Simulation summary

When RhAg2RbF6 in R-3 is calculated with PET-MAD-S 1.6+D3(BJ) (machine-learned potential), the unit cell volume (hexagonal axes, Z = 3) is 487.0 Å³.

We ran PBEsol on AuCu2Sn3 in P-3m1 and found that its unit cell volume is 235.6 Å³ and its number of atoms in the cell is 12.

When MgGeS3 in R-3 is calculated with LDA, the unit cell volume (hexagonal axes, Z = 6) is 550.1 Å³.

We ran r2SCAN+rVV10 on scandium(III) telluride in C2/m and found that its unit cell volume (20 atoms) is 593.4 Å³ and its volume per atom is 29.67 Å³.

When SnIn4Se4 in Pa-3 is calculated with r2SCAN+rVV10, the unit cell volume (72 atoms) is 2084 Å³.

We ran r2SCAN+D4 on Nb5Se2 in I4/mmm and found that its unit cell volume (Z = 2) is 266.6 Å³.

When AlB3As4 in R3m is calculated with PBEsol, the unit cell volume (hexagonal axes) is 377.0 Å³ and the number of atoms in the cell is 24.

We ran r²SCAN on HfTiSb in I4/mmm and found that its unit cell volume (12 atoms) is 248.7 Å³.

When TiRu3O8 in P2/m is calculated with PBEsol, the unit cell volume is 124.1 Å³ and the number of atoms in the cell is 12.

We ran r²SCAN on SnFeZr in P-62m and found that its unit cell volume is 163.8 Å³ and its number of atoms in the cell is 9.

When monoclinic gadolinium oxide in C2/m is calculated with MACE-MPA-0 (machine-learned potential), the unit cell volume is 442.8 Å³, the number of formula units Z is 6 and the volume per atom is 14.76 Å³.

We ran r²SCAN on Mg2GaO5B in Pbam and found that its unit cell volume is 335.5 Å³, its number of formula units Z is 4 and its volume per atom is 9.320 Å³.